PBEsol gives NiAs-type SnCu (+1% biaxial strain in the (0001) plane) a frequency of the lowest Γ-point optical mode (negative values denote imaginary frequencies) of 111.3 cm⁻¹.
PBEsol predicts that Cs3 Cu1 S4 Se1 W1 [P21/m, #11] has an enthalpy of formation of -0.89 eV/atom.
PBEsol gives Al1 C4 Si1 Ti6 [P-6m2, #187] an enthalpy of formation of -0.89 eV/atom.
r2SCAN+rVV10 gives the (210) facet of As1 Pt1 Sb1 [P213, #198] (remark: may be polar) a specific surface energy of 1.55 J m-2.
r2SCAN gives Ba2 Bi1 Pt4 Sn3 [P-4m2, #115] a plasma frequency ωp of 3.91 eV, a r.m.s. Fermi speed of 5.29 ×10⁵ m/s, a ρλ of 18.6 ×10⁻¹⁶ Ω m², a plasma frequency along the direction where it is lowest of 2.31 eV, a maximum plasma frequency of 4.50 eV and a resistivity scaling figure of merit ρλ for the best axis of 13.7 ×10⁻¹⁶ Ω m².
r2SCAN gives B1 C1 Th1 [P4122, #91] a calculated energy gap of 0.00 eV.
AM05 gives YSH [P-6m2] (+0.8% biaxial strain in the (11-20) plane) a cell volume per atom of 14.8 Å^3/atom.
r2SCAN gives Ag5 Am1 Ba2 S6 [C2/m, #12] a principal EFG component Vzz at the Ba site of 2.49 ×10²¹ V/m², an EFG asymmetry parameter η at the Ba site of 0.08, an absolute value of the nuclear quadrupole coupling constant of barium of 14.2 MHz and a highest Ba NQR frequency of 7.11 MHz.
r2SCAN+rVV10 gives cesium selenide [Fdd2, #43] a Cs–Se nearest-neighbor distance of 3.51 angstrom.
r2SCAN predicts that Au1 Nb1 Ni4 [F-43m, #216] has an unscreened free-carrier plasma energy ħω_p of 2.35 eV, a localized surface plasmon resonance quality factor −ε1/ε2 at 633 nm of 0.23, a percentage of solar radiation absorbed by an opaque slab of 35 %, a luminous transmittance of a 10 nm thick film of 18 % and an avg. Im ε_inter for λ from 800 to 2500 nm of 69.
r2SCAN with spin–orbit coupling predicts that free carriers (electrons) in yttrium metaphosphate [Cc, #9] has a thermoelectric power at 600 K and a carrier density of 1e+18 cm⁻³ of -509 μV K⁻¹, a thermoelectric power at 600 K and a carrier density of 1e+19 cm⁻³ of -313 μV K⁻¹ and a thermoelectric power at 600 K and a carrier density of 1e+20 cm⁻³ of -135 μV K⁻¹.
r2SCAN+rVV10 gives C14H14I2N2O2Pt [P21/c, #14] a cell volume per atom of 11.5 Å^3/atom.